{"formula": "Na1 Np2 S3", "sg": "Immm, #71", "xc": "r²SCAN", "formation energy relative to the convex hull [meV per atom]": 35, "cohesive energy per atom [eV atom⁻¹]": 5.05, "DOS at the Fermi level [per eV per atom]": 0.42, "γ_band [mJ/(mol K²)]": 5.94, "density [g cm⁻³]": 7.04, "formation energy with SOC [eV atom⁻¹]": -1.825}
{"formula": "V2Cr2Mn", "sg": "Cmcm", "xc": "r²SCAN", "formation energy relative to the convex hull [meV per atom]": 24, "cohesive energy per atom [eV atom⁻¹]": 3.98, "DOS at the Fermi level [per eV per atom]": 0.50, "γ_band [mJ/(mol K²)]": 5.90, "density [g cm⁻³]": 6.70}
{"formula": "C1 In1 Ti2", "sg": "R-3m, #166", "experiment": "C1 In1 Ti2 (P63/mmc): density = 6.2 g/cm³ (theoretical density from lattice parameters)", "xc": "r²SCAN", "formation energy relative to the convex hull [meV per atom]": 29, "cohesive energy per atom [eV atom⁻¹]": 5.61, "DOS at the Fermi level [per eV per atom]": 0.32, "γ_band [mJ/(mol K²)]": 3.04, "density [g cm⁻³]": 6.15}
{"formula": "Co1 Ir5 Ti6", "sg": "Cmmm, #65", "xc": "r²SCAN", "formation energy relative to the convex hull [meV per atom]": 29, "cohesive energy per atom [eV atom⁻¹]": 6.56, "DOS at the Fermi level [per eV per atom]": 0.77, "γ_band [mJ/(mol K²)]": 21.8, "density [g cm⁻³]": 12.34, "formation energy with SOC [eV atom⁻¹]": -0.849}